Simulation summary

Q: What does DFT (r2SCAN) give for Rb2Hg7 (P-3m1) (remark: metallic, and in good metals electrons carry most of the heat)?
A: The electronic thermal conductivity LσT at 300 K (Wiedemann–Franz) is 10 W/(m K), the Pugh's ductility index (B/G) is 3.17, the longitudinal speed of sound is 1.61 km/s, the v<sub>t</sub> is 0.76 km/s, the mean sound velocity v<sub>m</sub> is 0.86 km/s, the Θ<sub>D</sub> is 81 K and the κ<sub>L</sub>,min is 0.18 W/(m K).